LiAg2AsTeS3 (Pmn21) was studied in DFT-r2SCAN, where its conventional cell volume (16 atoms) equals 386.4 Å³.